Computed values

| Crystal | Symmetry | System | Functional | Remark | Result |
|---|---|---|---|---|---|
| monoclinic CaMgLaWO6 | Cm, monoclinic | - | r2SCAN+D3(BJ) | - | electronic density of states near the Fermi level (within about 0.2 eV) 0.393 states/eV per atom |
| Ca3Sb2S4Te2 | R-3m | +1.5% biaxial strain in the (0001) plane, other dimensions held | MACE-MPA-0+D3(BJ) (machine-learned potential) | - | lowest Γ-point phonon frequency excluding acoustic modes (imaginary reported as negative) 26.47 cm-1 |
| La12Rh6In | Im-3 | - | DFT-r2SCAN | - | heat of formation -0.63 eV atom⁻¹ |
| tetragonal LiMnSb | P4/nmm, tetragonal | - | DFT-r2SCAN | - | net magnetization 0.00 μ_B/atom |
| Er5NiPb3 | P63/mcm | (0001) surface, ending in Er2Ni over Er3Pb3 and, on the other side, ending in Er3Pb3 over Er2Ni | DFT-r2SCAN | - | average surface formation energy 1.13 J/m^2; mean direction-averaged surface stress (tensile positive) 0.3 N/m |
| GaP(110)/Y6WO12(01-12) interface | - | - | r2SCAN+rVV10 | - | work of separation 1.27 J/m^2; minimum interfacial distance 1.88 Å; interface dipole 2.38 eV |
| rhombohedral ScCdAlO4 | R3m, rhombohedral | - | PET-OMAD-S (machine-learned potential) | - | V/N 11.7 Å³/atom |
| cubic ZrNiCuAl | F-43m, cubic | - | DFT (LDA) | - | electronic density of states near the Fermi level (within about 0.2 eV) 0.451 states/eV per atom; Fermi-surface average of v_F 3.802 10⁵ m/s |
| triclinic C16H4Cl4N4 | P-1, triclinic | (010) in-plane biaxial strain of +0.5% | GW (G0W0@HSE06) | - | calculated smallest valence-to-conduction band gap at the same k-point 3.370 eV |
| NiPd6In | Fm-3m | double counting: fixed, kelvin: 600 | PBEsol+DMFT at 600 K with a fixed double counting, paramagnetic | - | paramagnetic DMFT band gap 0.0 eV; largest screened local moment along one axis from paramagnetic DMFT 0.70 μB; maximum instantaneous local moment along a single axis (DMFT) 1.06 μB |
| rhombohedral BiFeO3 | R-3c, rhombohedral | - | r2SCAN+U | - | electron effective mass 0.68 m₀ |
| rhombohedral Ba2LuWO6 | R-3m, rhombohedral | - | r2SCAN+U | - | magnitude of m_s(W) with SOC 0.41 μB |
| cubic NaTl2AlF6 | Fm-3m, cubic | (110) surface plane, 5.9 Å thick | HSEsol+SOC | - | calculated band-gap energy 5.28 eV |
| monoclinic Na2Cu2PoO6 | C2/m, monoclinic | - | DFT-r2SCAN | - | heat of formation -1.09 eV atom⁻¹ |
| natisite-type Li2TiSiO5 | - | - | G0W0@r2SCAN | - | calculated fundamental band gap from G₀W₀ 6.45 eV |
| NiC2N4H2 | Pnnm | at 300 K | DFT-r2SCAN | - | C_V 2.31 MJ/(m³ K) |
| tetragonal BaMg2Ga | P4/nmm, tetragonal | - | DFT-r2SCAN | - | V/N 29.8 Å³/atom |
| monoclinic Cs2NbSe2S | C2/m, monoclinic | - | r2SCAN+rVV10 | - | electron occupation of the 5p subshell per cesium atom 6.0; occupied Cs 5p band center relative to the valence band maximum -8.76 eV; electron occupation of the 4d subshell per niobium atom 4.0; electron occupation of the 4p subshell per selenium atom 4.8; occupied Se 4p band center relative to the valence band maximum -2.22 eV; electron occupation of the 3p subshell per sulfur atom 4.6 |
| tetragonal LaRh2SbP | P4/nmm, tetragonal | - | DFT-r2SCAN | - | average Bader volume of La 21.0 Å³; average Bader volume of Rh 18.8 Å³; average Bader volume of Sb 22.4 Å³; average Bader volume of P 16.1 Å³ |
| Gd2Ag2TeSe3 | Cm | - | r2SCAN+rVV10 | - | magnitude of m_s(Gd) with SOC 6.96 μB |
| monoclinic NiGa2S4 | C2, monoclinic | - | DFT-r2SCAN | - | closest Ni–S contact distance 2.27 Å; closest Ga–S contact distance 2.28 Å |
| rhombohedral S | R-3, rhombohedral | (4-1-32) surface plane | r2SCAN+D4 | - | surface energy 0.15 J/m^2 |
| Sc4PdZn2Al | R-3m | - | DFT-r2SCAN | - | interband ε_2 at 0.5 eV 63; interband ε_2 at 0.75 eV 34; interband ε_2 at 1 eV 19; interband ε_2 at 1.25 eV 18; interband ε_2 at 1.5 eV 17; interband ε_2 at 2 eV 16 |
| GdAlO3(110)/Bi2TeO6(110) interface | - | - | r2SCAN+rVV10 | - | work of separation 2.38 J/m^2; minimum interfacial distance 1.89 Å; interface dipole -0.293 eV |
| CsNaInBi | R3m | - | BEEF-vdW | - | V/N 45.2 Å³/atom |
| monoclinic MgAl2Cl8 | C2/c, monoclinic | - | r2SCAN+rVV10 | - | specific isochoric heat capacity c_v at T = 298 K 0.672 J g⁻¹ K⁻¹ |
| orthorhombic Li5CrBr8 | Cmmm, orthorhombic | - | r2SCAN+U | - | ΔE_hull 4 meV per atom; density ρ 3.73 g/cm^3 |
| monoclinic Sc4SnO8 | C2/m, monoclinic | - | DFT-PBEsol | - | lowest Γ-point phonon frequency excluding acoustic modes (imaginary reported as negative) 96.22 cm-1; ⟨ε_∞⟩ 4.383; long-wavelength refractive index n_∞ averaged over polarisation directions 2.094 |
| orthorhombic Ba3SiS3O2 | Cmm2, orthorhombic | - | DFT-r2SCAN | doubtful | hole effective mass (harmonic mean over directions) 0.691 m₀ |
| rhombohedral SiP2Se6 | R3, rhombohedral | mobile electrons | HSE06 + SOC | - | 900 K Seebeck coefficient when doped to 1e+18 carriers per cubic centimeter -507 μV K⁻¹; 900 K Seebeck coefficient when doped to 1e+19 carriers per cubic centimeter -316 μV K⁻¹; 900 K Seebeck coefficient when doped to 1e+20 carriers per cubic centimeter -169 μV K⁻¹; 900 K Seebeck coefficient when doped to 1e+21 carriers per cubic centimeter -111 μV K⁻¹ |
| hexagonal W6Ge2P | P-62m, hexagonal | - | PET-OMat-S (machine-learned potential) | without LO-TO splitting | highest-frequency Γ mode without LO–TO splitting 431 cm-1 |
| tetragonal Ni5Rh4 | I4/mmm, tetragonal | - | DFT-r2SCAN | - | interband ε_2 at 3 eV 14; interband ε_2 at 5 eV 5.0 |